crystal, space group, system, method, n-type carrier mobility at 900 K computed with AMSET [cm²/(V s)], AMSET-calculated n-type mobility at 900 K along the axis with the second-highest mobility [cm²/(V s)], relative contribution of polar optical phonons to electron scattering in the pure crystal at 900 K [%], Fröhlich scattering rate for electrons in the pristine material at 900 K [per ps], "μe (n = 10¹⁹ cm⁻³, 900 K, AMSET) [cm²/(V s)]", electrical conductivity at an electron concentration of 10¹⁹ cm⁻³ and 900 K (AMSET) [S/cm]
Se2S, C2, "temperature: 900, bands: hse06, carriers: electrons, doping: 19", "AMSET without the carriers' screening of phonons (r2SCAN's bands fitted to HSE06's, with spin-orbit coupling)", 6, 4, 27, 74.2, 5, 8